formula	symmetry	system	theory	result
Ag2ZnSiSe4	I-4	temperature: 300, grain: 20	Boltzmann equation in PET-MAD, on a structure that the potential relaxed and DFT didn't	share of the lattice thermal conductivity that is tunnelling between modes at 300 K by the Boltzmann equation in a learned potential 25.94 %; share of the heat-carrying phonons' scattering that is by four-phonon collisions at 300 K by the Boltzmann equation in a learned potential 30.2 %; free path beyond which half of the heat is carried at 300 K by the Boltzmann equation in a learned potential 4.0 nm; lattice thermal conductivity along a at 300 K by the Boltzmann equation in a learned potential 0.58 W/(m K); lattice thermal conductivity along b at 300 K by the Boltzmann equation in a learned potential 0.58 W/(m K); lattice thermal conductivity along c at 300 K by the Boltzmann equation in a learned potential 0.44 W/(m K)
Mo1 Sn2	I4/mcm	-	r2SCAN	density of states within about 0.4 eV of the Fermi level 0.442 states/eV per atom